Computed values

At the DD-RSH-CAM level, Te on Sb's site in Na2Sb4O7 (C2/c) (site 8f at 0.21 0.43 0.28) shows a transition level above valence band (+1/-1) of 3.74 eV, a transition level below conduction band (+1/-1) of 1.46 eV, a transition level above valence band (-1/-3) of 3.79 eV and a transition level below conduction band (-1/-3) of 1.41 eV.
According to r2SCAN+rVV10 with HSE06 band edges, the N_Te defect in Bi1 Sb1 Te3 (R3m) (3a (0, 0, 0.82)) has a transition level above valence band (0/-1) of 0.00 eV and a transition level below conduction band (0/-1) of 0.64 eV.
At the DD-RSH-CAM level, the Mg_Zn defect in Mg2 N2 Zn1 (I4/mmm) shows a transition level above valence band (+2/0) of 0.88 eV and a transition level below conduction band (+2/0) of 0.90 eV.
According to DD-RSH-CAM, the C_Hf defect in ferroelectric orthorhombic hafnium(IV) oxide has a transition level above valence band (+1/0) of 1.73 eV, a transition level below conduction band (+1/0) of 5.46 eV, a transition level above valence band (0/-2) of 5.02 eV, a transition level below conduction band (0/-2) of 2.16 eV, a transition level above valence band (-2/-3) of 5.70 eV and a transition level below conduction band (-2/-3) of 1.49 eV.